Simulation summary

Crystal	Space group	Method	Remark	ΔHf [eV per atom]
CuAlTe2	I-42d	GGA-PBEsol	-	-0.29
C4H9PO4Te	Pc	mBEEF	doubtful: it includes the strain energy of another functional's geometry	-0.48
NbCoPt₂	Pmmn	r2SCAN meta-GGA	-	-0.60
ZnNi₂SeO₆	R3̄	r2SCAN+U	-	-1.07